## Pd₃CuZn₆ (P2₁/m)
r2SCAN meta-GGA results
plasma frequency: 6.29 eV
rms Fermi velocity: 8.44 ×10⁵ m/s
resistivity times mean free path: 11.2 ×10⁻¹⁶ Ω m²
lowest plasma frequency: 5.06 eV
highest plasma frequency: 7.70 eV
resistivity times mean free path along best axis: 7.93 ×10⁻¹⁶ Ω m²

## Y₄PI₅ (C2/m)
r2SCAN+rVV10 results
plasma frequency: 1.82 eV
rms Fermi velocity: 3.70 ×10⁵ m/s
resistivity times mean free path: 64.1 ×10⁻¹⁶ Ω m²
lowest plasma frequency: 0.64 eV
highest plasma frequency: 2.97 eV
resistivity times mean free path along best axis: 26.6 ×10⁻¹⁶ Ω m²